Calculated properties

orthorhombic La$_2$Ir$_5$B$_4$ (Fmmm, #69) by Meep, on r2SCAN -> contrast of the mask's dense lines 96.9 %, mask's difference in best focus between two pitches 5.6 nm
orthorhombic Nb$_5$SiSb$_2$ (Pnma, #62) by Meep, on r2SCAN+rVV10 -> contrast of the mask's dense lines 94.5 %, mask's difference in best focus between two pitches 5.6 nm
tetragonal SrPdCuAl$_5$ (P4mm, #99) by Meep, on r2SCAN -> contrast of the mask's dense lines 93.9 %, mask's difference in best focus between two pitches 15.4 nm
cubic Ta$_3$Ru (Fm-3m, #225) by Meep, on r2SCAN -> contrast of the mask's dense lines 91.9 %, mask's difference in best focus between two pitches 9.3 nm
orthorhombic CsHgTl$_4$ (Pmma, #51) by Meep, on r2SCAN -> contrast of the mask's dense lines 95.2 %, mask's difference in best focus between two pitches 18.9 nm